First-principles data

Calculations on ThCoGa in P-62m with r²SCAN yield an absorptive part ε2 of the interband dielectric function averaged from 800 to 2500 nm of 46.
With HSE06, we obtain for V_Sr in SrMg₂N₂ in P3̄m1 (remark: further charges may be stable) a (2−/−) level relative to the valence band maximum of 0.45 eV and a (2−/−) level's depth below the conduction band minimum of 2.46 eV.